DFT results

Ga7AuLa2 [No. 115] by r2SCAN meta-GGA -> interband imaginary permittivity ε″ at 0.5 eV 82, interband imaginary permittivity ε″ at 0.75 eV 65, interband imaginary permittivity ε″ at 1 eV 50, interband imaginary permittivity ε″ at 1.25 eV 44, interband imaginary permittivity ε″ at 1.5 eV 36, interband imaginary permittivity ε″ at 2 eV 29
Zn4Au4Pd3 [No. 71] by r2SCAN meta-GGA -> interband imaginary permittivity ε″ at 0.5 eV 95, interband imaginary permittivity ε″ at 0.75 eV 47, interband imaginary permittivity ε″ at 1 eV 27, interband imaginary permittivity ε″ at 1.25 eV 19, interband imaginary permittivity ε″ at 1.5 eV 13, interband imaginary permittivity ε″ at 2 eV 8.2
Al8NiHf2 [No. 123] by r2SCAN meta-GGA -> interband imaginary permittivity ε″ at 3 eV 17, interband imaginary permittivity ε″ at 5 eV 12
Au4Mg4Y3 [No. 71] by r2SCAN meta-GGA -> interband imaginary permittivity ε″ at 3 eV 5.4, interband imaginary permittivity ε″ at 5 eV 5.8
Al3Pd2Ce [No. 191] by r2SCAN meta-GGA -> interband imaginary permittivity ε″ at 3 eV 13, interband imaginary permittivity ε″ at 5 eV 7.5
Zr2Si2SeS [No. 99] by r2SCAN meta-GGA -> interband imaginary permittivity ε″ at 3 eV 13, interband imaginary permittivity ε″ at 5 eV 14
TaLa4N5 [No. 79] by r2SCAN meta-GGA -> interband imaginary permittivity ε″ at 0.5 eV 32, interband imaginary permittivity ε″ at 0.75 eV 8.8, interband imaginary permittivity ε″ at 1 eV 7.0, interband imaginary permittivity ε″ at 1.25 eV 5.2, interband imaginary permittivity ε″ at 1.5 eV 3.9, interband imaginary permittivity ε″ at 2 eV 2.1
InSn2 [C2/m] by r2SCAN meta-GGA -> interband imaginary permittivity ε″ at 0.5 eV 116, interband imaginary permittivity ε″ at 0.75 eV 69, interband imaginary permittivity ε″ at 1 eV 51, interband imaginary permittivity ε″ at 1.25 eV 45, interband imaginary permittivity ε″ at 1.5 eV 39, interband imaginary permittivity ε″ at 2 eV 23
Al2In3Sr3 [No. 63] by r2SCAN meta-GGA -> interband imaginary permittivity ε″ at 3 eV 13, interband imaginary permittivity ε″ at 5 eV 3.9
Bi2Pt2ZrMg [No. 122] by r2SCAN meta-GGA -> interband imaginary permittivity ε″ at 3 eV 17, interband imaginary permittivity ε″ at 5 eV 10
YNiZn2 [Cmcm] by r2SCAN meta-GGA -> interband imaginary permittivity ε″ at 0.5 eV 75, interband imaginary permittivity ε″ at 0.75 eV 43, interband imaginary permittivity ε″ at 1 eV 30, interband imaginary permittivity ε″ at 1.25 eV 22, interband imaginary permittivity ε″ at 1.5 eV 17, interband imaginary permittivity ε″ at 2 eV 14
SnAg2Mg3 [No. 123] by r2SCAN meta-GGA -> interband imaginary permittivity ε″ at 3 eV 5.3, interband imaginary permittivity ε″ at 5 eV 2.0
ordered ScIn0.5Ga0.5 [No. 123] by r2SCAN meta-GGA -> interband imaginary permittivity ε″ at 0.5 eV 42, interband imaginary permittivity ε″ at 0.75 eV 44, interband imaginary permittivity ε″ at 1 eV 25, interband imaginary permittivity ε″ at 1.25 eV 17, interband imaginary permittivity ε″ at 1.5 eV 17, interband imaginary permittivity ε″ at 2 eV 18
Ca3Rh4Si4 [I-43m] by r2SCAN meta-GGA -> interband imaginary permittivity ε″ at 0.5 eV 71, interband imaginary permittivity ε″ at 0.75 eV 63, interband imaginary permittivity ε″ at 1 eV 42, interband imaginary permittivity ε″ at 1.25 eV 21, interband imaginary permittivity ε″ at 1.5 eV 14, interband imaginary permittivity ε″ at 2 eV 10
Au3Ir2Zr3 [No. 189] by r2SCAN meta-GGA -> interband imaginary permittivity ε″ at 3 eV 16, interband imaginary permittivity ε″ at 5 eV 10
GaNi2Fe2 [No. 166] by r2SCAN meta-GGA -> interband imaginary permittivity ε″ at 0.5 eV 57, interband imaginary permittivity ε″ at 0.75 eV 27, interband imaginary permittivity ε″ at 1 eV 18, interband imaginary permittivity ε″ at 1.25 eV 14, interband imaginary permittivity ε″ at 1.5 eV 13, interband imaginary permittivity ε″ at 2 eV 17